Simulation summary

compound, symmetry, method, remark, formation energy referenced to the Fm3̄m phases of AuIn₂ and NiIn₂ [meV atom⁻¹]
NiAu3In8, Pm-3m, rSCAN, doubtful: it includes the strain energy of another functional's geometry, 0.451